Calculated properties

Crystal & Symmetry & Method & Calculated least direct gap [eV] \\
\hline
TcTl2Br6 & Fm-3m, no. 225 & DFT-HSE06 & 2.44 \\